Simulation summary

At the DFT-r2SCAN level, RuSbAs (Pmn21) shows a maximum longitudinal piezoelectric stress coefficient of 0.12 C/m², a largest longitudinal piezoelectric modulus d of 0.7 pC/N, a largest piezoelectric shear constant d of 0.9 pC/N, a hydrostatic charge coefficient dh (absolute value) of 0.2 pC/N, a maximum g33 over all directions of 2.6 mV m/N and a maximum thickness-mode electromechanical coupling coefficient k_t² of 0.0 %.
According to r2SCAN+rVV10 and r2SCAN, HgIn2Se4 (I-4) has a maximum longitudinal piezoelectric stress coefficient of 0.37 C/m², a largest longitudinal piezoelectric modulus d of 8.0 pC/N, a largest piezoelectric shear constant d of 14.8 pC/N, a hydrostatic charge coefficient dh (absolute value) of 0.0 pC/N, a maximum g33 over all directions of 68.9 mV m/N and a maximum thickness-mode electromechanical coupling coefficient k_t² of 1.9 %.
According to DFT-r2SCAN, KSrCO3F (P-6m2) has a maximum longitudinal piezoelectric stress coefficient of 0.48 C/m², a largest longitudinal piezoelectric modulus d of 9.6 pC/N, a largest piezoelectric shear constant d of 19.2 pC/N, a hydrostatic charge coefficient dh (absolute value) of 0.0 pC/N, a maximum g33 over all directions of 75.6 mV m/N and a max. e31,f (clamped film) of 0.69 C/m².
According to DFT-r2SCAN, Y4Na5Si4O16F (I-4) has a maximum longitudinal piezoelectric stress coefficient of 0.15 C/m², a largest longitudinal piezoelectric modulus d of 1.7 pC/N, a largest piezoelectric shear constant d of 6.8 pC/N, a hydrostatic charge coefficient dh (absolute value) of 0.0 pC/N, a maximum g33 over all directions of 16.7 mV m/N and a maximum thickness-mode electromechanical coupling coefficient k_t² of 0.1 %.
At the DFT-r2SCAN level, V2MgO6 (Amm2) shows a maximum longitudinal piezoelectric stress coefficient of 0.32 C/m², a largest longitudinal piezoelectric modulus d of 7.4 pC/N, a largest piezoelectric shear constant d of 18.2 pC/N, a hydrostatic charge coefficient dh (absolute value) of 2.9 pC/N, a maximum g33 over all directions of 163 mV m/N and a maximum thickness-mode electromechanical coupling coefficient k_t² of 3.3 %.
At the DFT-r2SCAN level, CsCN7 (P212121) shows a maximum longitudinal piezoelectric stress coefficient of 0.03 C/m², a hydrostatic charge coefficient dh (absolute value) of 0.0 pC/N, a maximum thickness-mode electromechanical coupling coefficient k_t² of 0.1 %, a max. e31,f (clamped film) of 0.07 C/m² and a maximum harvesting FOM (e31,f)²/(ε_0ε_r) of 0.12 GPa.
At the DFT-r2SCAN level, TeO2 (Fdd2) shows a maximum longitudinal piezoelectric stress coefficient of 1.69 C/m², a hydrostatic charge coefficient dh (absolute value) of 23.9 pC/N, a maximum g33 over all directions of 348 mV m/N, a maximum thickness-mode electromechanical coupling coefficient k_t² of 35.8 %, a highest thickness-shear piezoelectric coupling K² of 68.5 % and a max. e31,f (clamped film) of 2.33 C/m².
According to DFT-r2SCAN, Na3VO4·3H2O (R3) has a maximum longitudinal piezoelectric stress coefficient of 0.62 C/m², a largest longitudinal piezoelectric modulus d of 9.9 pC/N, a largest piezoelectric shear constant d of 17.4 pC/N, a hydrostatic charge coefficient dh (absolute value) of 8.1 pC/N, a maximum g33 over all directions of 151 mV m/N and a maximum thickness-mode electromechanical coupling coefficient k_t² of 7.0 %.
At the DFT-r2SCAN level, ZnAg2SiO4 (Pc) shows a maximum longitudinal piezoelectric stress coefficient of 0.57 C/m², a largest longitudinal piezoelectric modulus d of 16.6 pC/N, a largest piezoelectric shear constant d of 26.7 pC/N, a hydrostatic charge coefficient dh (absolute value) of 1.5 pC/N, a maximum g33 over all directions of 164 mV m/N and a maximum thickness-mode electromechanical coupling coefficient k_t² of 2.5 %.
According to DFT-r2SCAN, Cs3VO8C (Cm) has a maximum longitudinal piezoelectric stress coefficient of 0.24 C/m², a largest longitudinal piezoelectric modulus d of 11.1 pC/N, a largest piezoelectric shear constant d of 20.0 pC/N, a hydrostatic charge coefficient dh (absolute value) of 2.0 pC/N, a maximum g33 over all directions of 150 mV m/N and a max. e31,f (clamped film) of 0.24 C/m².
At the DFT-r2SCAN level, Zn3BO7P (Cm) shows a maximum longitudinal piezoelectric stress coefficient of 1.08 C/m², a largest longitudinal piezoelectric modulus d of 11.7 pC/N, a largest piezoelectric shear constant d of 19.4 pC/N, a hydrostatic charge coefficient dh (absolute value) of 2.4 pC/N, a maximum g33 over all directions of 115 mV m/N and a maximum thickness-mode electromechanical coupling coefficient k_t² of 7.3 %.
According to DFT-r2SCAN, Sn3In4O12 (P1) has a maximum longitudinal piezoelectric stress coefficient of 1.06 C/m², a largest longitudinal piezoelectric modulus d of 8.8 pC/N, a largest piezoelectric shear constant d of 14.8 pC/N, a hydrostatic charge coefficient dh (absolute value) of 2.7 pC/N, a maximum g33 over all directions of 52.2 mV m/N and a maximum thickness-mode electromechanical coupling coefficient k_t² of 3.0 %.